Computed values

With GFN1-xTB (tight binding), we obtain for AlP (#194) a cell volume (4 atoms) of 84.03 Å³.
With r2SCAN meta-GGA, we obtain for Ti<sub>3</sub>Ni<sub>5</sub>P<sub>4</sub> (#6) a unit cell volume of 144.0 Å³ and a number of formula units Z of 1.
With GFN1-xTB (tight binding), we obtain for GeC (#115) a unit-cell volume (8 atoms) of 105.7 Å³.
Calculations on hcp Tc (P63/mmc) with DFT (PBE) yield a unit-cell volume of 28.61 Å³ and a number of atoms in the cell of 2.
Calculations on CsCl-type ScAg with DFT (PBEsol) yield a volume of the unit cell of 38.71 Å³ and a number of atoms in the cell of 2.
Calculations on Ti<sub>3</sub>W<sub>2</sub>Al<sub>11</sub> (#99) with EAM (force field) yield a unit cell volume of 271.1 Å³ and a number of atoms in the cell of 16.
Calculations on Ni<sub>4</sub>CuAl<sub>5</sub> (#83) with r2SCAN meta-GGA yield a unit cell volume of 119.3 Å³ and a number of formula units Z of 1.
Calculations on GaAl3AsP3 (P3m1) with MACE-MPA-0 (machine-learned potential) yield a volume of the unit cell of 171.9 Å³ and a number of formula units Z of 1.
Calculations on NaFeGaF<sub>6</sub> (#102) with r2SCAN meta-GGA yield a cell volume V (Z = 2) of 216.7 Å³.
Calculations on SrGeMoO<sub>5</sub> (#15) with r2SCAN+U yield a unit cell volume (Z = 4) of 430.1 Å³.
Calculations on ilmenite-type MnGeO<sub>3</sub> (#148) with vdW-DF2 yield a unit-cell volume (hexagonal axes, 30 atoms) of 340.2 Å³.
With DFT (PBEsol), we obtain for Sr2RuRhFe2Si4 (C222) a volume of the conventional unit cell of 338.5 Å³, a number of atoms in the cell of 20 and a volume per atom of 16.92 Å³.